HfAuGa in P6_3mc, element: Au by PBEsol, harmonic, at constant volume => PBEsol harmonic phonon heat capacity C_V at 298 K 72.0 J/(mol K)
CdS in P6_3mc by PET-OMAD-S (machine-learned potential) => softest optical mode frequency at q = 0 (negative if unstable) 32.40 1/cm, coefficient of linear expansion at 300 K averaged over the three principal axes 2.806 10⁻⁶/K, linear thermal expansion coefficient perpendicular to the c axis at 300 K 2.064 10⁻⁶/K, linear expansion coefficient α_∥c at 300 K 4.290 10⁻⁶/K, Grüneisen constant γ at 300 K 0.326, isobaric heat capacity at 300 K 46.40 J/(mol K); vs experiment: CdS (greenockite, P63mc): linear thermal expansion coefficient 4 10⁻⁶/K (along c, 298 K), heat capacity 47.29 J/(mol K) (298 K); CdS (phase not stated): linear thermal expansion coefficient 4.2 10⁻⁶/K (polycrystal, 300 K, pressed); CdS (wurtzite, P63mc): linear thermal expansion coefficient 4 10⁻⁶/K (in the basal plane, 300 K), Grüneisen parameter -0.8 (low-temperature limit, from thermal expansion)
Tm2AgIn in P4/mmm by PBEsol, quasi-harmonic to first order, at constant pressure, with the electrons' part, if any => PBEsol specific heat at constant pressure at 300 K 102.0 J/(mol K)
Cs2CuScCl6 in Fm-3m by PBEsol, harmonic => PBEsol first phonon gap edge ratio (upper/lower, 1 if gapless) 1.1, phonon zero-point energy (ZPE) with the PBEsol functional 23.0 meV per atom, vibrational entropy at 298 K (PBEsol) 432 J/(mol K), PBEsol harmonic phonon heat capacity C_V at 298 K 240 J/(mol K), octahedral tilt mode frequency (PBEsol, negative if imaginary) 71 1/cm
SrB6 in Pm-3m by PET-OMAD-S (machine-learned potential) => softest optical mode frequency at q = 0 (negative if unstable) 209.8 1/cm, coefficient of linear expansion at 300 K averaged over the three principal axes 5.496 10⁻⁶/K, Grüneisen constant γ at 300 K 0.991, isobaric heat capacity at 300 K 97.44 J/(mol K), absolute entropy at 298.15 K 78.26 J/(mol K); vs experiment: linear thermal expansion coefficient 6.7 10⁻⁶/K (CaB6 type, mean value)
RuCuAl in F-43m by PET-OMAD-S (machine-learned potential) => softest optical mode frequency at q = 0 (negative if unstable) 223.5 1/cm, coefficient of linear expansion at 300 K averaged over the three principal axes 11.12 10⁻⁶/K, Grüneisen constant γ at 300 K 2.077, isobaric heat capacity at 300 K 69.99 J/(mol K), absolute entropy at 298.15 K 98.19 J/(mol K)
K2AcClF4 in P4/mmm by PBEsol, quasi-harmonic to first order, at constant pressure => PBEsol specific heat at constant pressure at 300 K 196.8 J/(mol K)
Ca6As2PI3 in C2/m by PET-OMAD-S (machine-learned potential) => coefficient of linear expansion at 300 K averaged over the three principal axes 23.36 10⁻⁶/K, Grüneisen constant γ at 300 K 1.598, isobaric heat capacity at 300 K 296.2 J/(mol K), absolute entropy at 298.15 K 471.4 J/(mol K)
ZrTiTc in I4mm by a learned potential, harmonic, on a structure that the potential relaxed and DFT didn't => upper edge divided by lower edge of the lowest-frequency gap in the phonon spectrum computed with a machine-learning force field (1 without a gap) 1, MLIP zero-point energy E_ZPE 31.0 meV per atom, vibrational contribution to the entropy at T = 298 K (ML potential) 97.5 J/(mol K)
ScZr in Fd-3m by PBEsol, quasi-harmonic to first order, at constant pressure => PBEsol specific heat at constant pressure at 300 K 50.8 J/(mol K)
3R-CuAlO2 by PET-OMAD-S (machine-learned potential) => coefficient of linear expansion at 300 K averaged over the three principal axes 6.547 10⁻⁶/K, Grüneisen constant γ at 300 K 1.128, isobaric heat capacity at 300 K 71.92 J/(mol K), absolute entropy at 298.15 K 67.84 J/(mol K); vs experiment: linear thermal expansion coefficient 11.2 10⁻⁶/K (delafossite, along a, 298 to 1273 K), standard entropy 16 cal/(mol K) (298 K)
Co2NiBe3 in P-3m1 by r2SCAN, harmonic => phonon entropy at 298 K calculated with r2SCAN 100.8 J/(mol K), DFT (r2SCAN) frequency of the lowest-lying period-doubling lattice mode (imaginary taken as negative) 150 1/cm, highest Γ-point phonon frequency without LO-TO splitting (r2SCAN) 534 1/cm, r²SCAN mean phonon frequency 369 1/cm, zero-point energy E_ZP from r2SCAN phonons 68.7 meV per atom, softest unstable phonon frequency calculated with the r2SCAN functional (negative, or 0 if there is none) 0 1/cm
ordered Sn0.125Si0.875 in R3m by PET-OMAD-S (machine-learned potential) => softest optical mode frequency at q = 0 (negative if unstable) 49.28 1/cm, coefficient of linear expansion at 300 K averaged over the three principal axes 1.886 10⁻⁶/K, Grüneisen constant γ at 300 K 0.276, isobaric heat capacity at 300 K 20.85 J/(mol K), absolute entropy at 298.15 K 23.22 J/(mol K)
Li3NiUO5 in Cm by PET-OMat, quasi-harmonic to first order, at constant pressure (on a structure that the potential relaxed and DFT didn't) => MLIP-predicted specific heat at constant pressure at 300 K 206 J/(mol K)
CsTe4 in P2_1/c by a learned potential, harmonic, on a structure that the potential relaxed and DFT didn't => upper edge divided by lower edge of the lowest-frequency gap in the phonon spectrum computed with a machine-learning force field (1 without a gap) 1.22, MLIP zero-point energy E_ZPE 15.0 meV per atom, vibrational contribution to the entropy at T = 298 K (ML potential) 271.5 J/(mol K)
Ca3CdCr8O16 in P-4m2 by a learned potential, harmonic, at constant volume, on a structure that the potential relaxed and DFT didn't => lattice specific heat C_v at 298 K (harmonic phonons, ML potential) 515 J/(mol K)